[DFT-r2SCAN] Al2In2RhSr [Pmma]: DOS(EF) = 0.22 per eV per atom